At the r²SCAN level, Fe2AsTe3 [Pm, monoclinic] shows a calculated band-gap energy (incl. SOC) of 0.00 eV.